DFT (LDA) predicts that CaCu2SiAs (space group I4mm, tetragonal) has a conventional cell volume (Z = 2) of 158.8 Å³.

PBE0 predicts that BiAl(BO3)2 (space group R-3, rhombohedral) has a conventional cell volume (hexagonal axes) of 305.1 Å³ and a number of atoms in the cell of 30.